Calculated properties

DFT-r2SCAN run on barium fluosilicate (No. 166) finished: degree of cancellation of the positive CTE contribution by negative thermal expansion (NTE) modes at T = 300 K, calculated with r2SCAN = 1 %
DFT-r2SCAN run on Ag1 Cl3 Li2 (No. 164) finished: degree of cancellation of the positive CTE contribution by negative thermal expansion (NTE) modes at T = 300 K, calculated with r2SCAN = 1 %